compound, symmetry, method, remark, result
BaSi₆ON₈, Imm2, r2SCAN meta-GGA, -, net moment 0.00 μB/formula unit
Ba2CoSi2O7, P-421m, r2SCAN meta-GGA, the magnetic order is undecided, total magnetic moment 0.00 μB per formula unit
Lu₄LiGe₄, Pnma, r2SCAN meta-GGA, -, net moment 0.00 μB/formula unit
Tm₂TeO₆, P321, r2SCAN meta-GGA, 4f moments left out, total spin moment per formula unit 0.00 μB
Mn2PI, P-6m2, DFT (PBE), not the ground state, magnetic moment per formula unit 7.67 μB
SrAl2O4, P6322, r2SCAN+rVV10, -, net moment 0.00 μB per formula unit
PtLi₂O₂, Immm, HSE06 hybrid DFT, -, total magnetic moment 0.00 μB per formula unit
AuNi₂Pt₃, P4/mmm, PBEsol+SOC, -, net magnetic moment 1.82 μB per formula unit
SbB₂O₃F₃, C2, r2SCAN+rVV10, -, magnetic moment per formula unit 0.00 μB
Zn₂TeSe, R3m, HSE06+D3, -, magnetic moment 0.00 μB per formula unit
Mn3Ag4ZnO8, C2/m, PBE+U, another spin order may be lower, total magnetic moment per formula unit 11.01 μB
Ga₂SrTe₄, P4/nbm, r2SCAN+rVV10, -, total spin moment 0.00 μB/formula unit
RuTiO₄, P2₁/c, DFT (PBE), other calculations of this phase find no net moment, net magnetic moment 0.57 μB per formula unit
PdBaNaH₃, P6₃/mmc, HSE06 hybrid DFT, -, net magnetic moment 0.00 μB/formula unit
Ni₃Co₃Fe₂, P4mm, DFT (PBEsol), another spin order may be lower, total spin moment 11.91 μB/formula unit
Li₂Si₁₃C₁₃, R3m, DFT (PBEsol), -, magnetic moment 0.00 μB/formula unit